DFT results

Mg2CoH5 (P4/nmm) by r2SCAN meta-GGA → phonon entropy at 50 K 3.2 J/(mol K), phonon entropy at 100 K 19.2 J/(mol K), phonon entropy at 200 K 59.2 J/(mol K), phonon entropy at 298 K 94.4 J/(mol K), phonon entropy at 600 K 181.6 J/(mol K), phonon entropy at 1000 K 263.2 J/(mol K)
MgCd2O3 (Cc) by r2SCAN meta-GGA → phonon entropy at 50 K 18.0 J/(mol K), phonon entropy at 100 K 48.0 J/(mol K), phonon entropy at 200 K 101.4 J/(mol K), phonon entropy at 298 K 145.2 J/(mol K), phonon entropy at 600 K 238.2 J/(mol K), phonon entropy at 1000 K 312.0 J/(mol K)